Calculated properties

| formula | symmetry | method | result |
|---|---|---|---|
| fluorite cerium dioxide | - | DFT (PBE) | unit cell volume (Z = 4) 163.1 Å³ |
| TiWO₅ | I4mm | DFT (r2SCAN) | unit cell volume (14 atoms) 243.9 Å³ |